Computed values

With HSE06, we obtain for a Niᵢ center in a-Al₂O₃ (remark: this method failed its lab check; a learned potential made the glass) a SD of the (+2/+1) level above EV over sites of 0.32 eV and a SD of the (+1/0) level above EV over sites of 0.28 eV.
With HSE06, we obtain for electrons trapped by the film itself in a-La₂O₃ (remark: this method failed its lab check; a learned potential made the glass) a SD of the (0/-1) level above EV over sites of 0.18 eV, a SD of the (-1/-2) level above EV over sites of 0.14 eV and a SD of the (0/-2) level above EV over sites of 0.11 eV.